Computed values

compound; symmetry; system; method; result
Ca2MgNi16; R3m; -; r2SCAN; formation energy from the elements -0.1 eV atom⁻¹
La3Mn2N6; I4/mmm; -; r2SCAN with spin-orbit coupling, self-consistent; "magnetic anisotropy constant K (r²SCAN, self-consistent) 0.45 MJ/m³; self-consistent r2SCAN magnetic anisotropy energy per magnetic atom 0.210 meV"
Sn2InNi4Sb; Pmm2, orthorhombic; -; N12; formation energy from the elements -0.3 eV atom⁻¹
defect chalcopyrite cadmium aluminum selenide; -; temp. 300 K; r2SCAN+rVV10; "force from third-order IFCs as % of that from second-order IFCs at classical thermal displacements 18; 100 × τ_4ph⁻¹/τ_total⁻¹ for heat-carrying modes 9; percent of lattice heat conduction due to interband phonon tunneling 1"